Computed values

Q: What does r²SCAN give for L12 ThRh₃?
A: The average Bader charge of Th is 1.68 e and the average Bader charge of Rh is -0.56 e.

Q: What does r²SCAN give for Hf3Zn3Al in Imm2?
A: The orbital-resolved DOS at EF for Hf 5d (eV⁻¹ per Hf atom) is 1.06, the orbital-resolved DOS at EF for Zn 3d (eV⁻¹ per Zn atom) is 0.023 and the orbital-resolved DOS at EF for Al 3p (eV⁻¹ per Al atom) is 0.14.